DFT results

[PET-MAD-S 1.6 (machine-learned potential)] CsRbHg2 (#2): volume of the conventional unit cell = 349.6 Å³, number of formula units Z = 2
[SevenNet-l3i5 (machine-learned potential)] Mg2Hg3ZnTe6 (Cm): conventional cell volume (24 atoms) = 839.7 Å³
[GGA-PBEsol] CsSr2SbO (#123): volume of the unit cell = 146.5 Å³, number of atoms in the cell = 5
[r²SCAN] ZrTa3W4 (Im-3m): unit cell volume = 275.2 Å³, number of atoms in the cell = 16, volume per atom = 17.20 Å³